Ba₃Fe₂PtO₉ (barium iron platinum oxide) in C2/m was studied in r2SCAN, where its Pt-projected spin moment magnitude from a calculation with spin-orbit coupling equals 0.22 Bohr magnetons.

Within PBEsol, Co₃Ni₃C (cobalt nickel carbide) in P3̄m1 (remark: the magnetic order is undecided) is found to have a maximum local magnetic moment of 1.68 Bohr magnetons, a μ_0M of 0.00 T, an absolute value of the spin polarization at E_F of 0.00 % and an energetic preference for ferromagnetism over the lowest-lying alternative ordering of -1 meV per magnetic atom.

2H-BaNiO3 in P63/mmc was studied in r2SCAN+U+rVV10, without spin-orbit coupling, averaged at 300 K, over all directions, where its average hole effective mass equals 3.18 mₑ.

YIr3Si7 in R-3c was studied in r2SCAN, where its Im ε_inter at ħω = 0.5 eV equals 0.01, its Im ε_inter at ħω = 0.75 eV equals 1.2, its Im ε_inter at ħω = 1 eV equals 6.0, its Im ε_inter at ħω = 1.25 eV equals 7.6, its Im ε_inter at ħω = 1.5 eV equals 12 and its Im ε_inter at ħω = 2 eV equals 16.

Within r2SCAN, Ba₂RhH₅ (barium rhodium hydride) in I4mm is found to have an average QTAIM atomic volume of Ba of 27.9 Å3, an average QTAIM atomic volume of Rh of 23.7 Å3 and an average QTAIM atomic volume of H of 10.0 Å3.

C₁₂H₁₀N₂O₄SZn (001) in C2/c (H termination above C and, on the other side, O termination above O and ZnS) was studied in r2SCAN+rVV10, where its average surface formation energy equals 0.41 J m⁻² and its isotropic part of the mean tensile surface stress equals -0.3 N/m.

H₂O₂Sr (100) in Pnma was studied in r2SCAN+rVV10, where its surface energy per unit area equals 0.4 J m⁻².

LiO₄PRb₂ in Cmc2₁ was studied in r2SCAN, where its effective mass of electrons equals 0.47 mₑ.